{"compound": "MgHf2Zr2", "space_group": "C2/c", "method": "r2SCAN meta-GGA", "cell volume V [Å³]": 450.4, "number of formula units Z": 4, "volume per atom [Å³]": 22.52}
{"compound": "orthorhombic Rh₅CuAl₆", "space_group": "Immm", "method": "GGA-PBEsol", "unit cell volume (24 atoms) [Å³]": 315.1}
{"compound": "Cd3Hg3S4Te2", "space_group": "P3m1", "method": "GGA-PBEsol", "cell volume V (12 atoms) [Å³]": 334.9}
{"compound": "orthorhombic TmFeO₃ (thulium orthoferrite)", "space_group": "Pnma", "method": "HSE06+D3", "unit cell volume [Å³]": 213.8, "number of formula units Z": 4}
{"compound": "TlTaS3", "space_group": "P63mc", "method": "r2SCAN meta-GGA", "volume of the conventional unit cell [Å³]": 253.5, "number of atoms in the cell": 10}
{"compound": "rhombohedral BiS₃", "space_group": "R3m", "method": "GGA-PBEsol", "unit-cell volume (hexagonal axes, 12 atoms) [Å³]": 293.8}
{"compound": "tetragonal In₂AlAs₃", "space_group": "I4̄m2", "method": "DFT-LDA", "cell volume V [Å³]": 306.8, "number of atoms in the cell": 12}
{"compound": "orthorhombic GaCl₂ (digallium tetrachloride)", "space_group": "Pnna", "method": "r²SCANh", "unit cell volume [Å³]": 669.6, "number of atoms in the cell": 24, "volume per atom [Å³]": 27.90}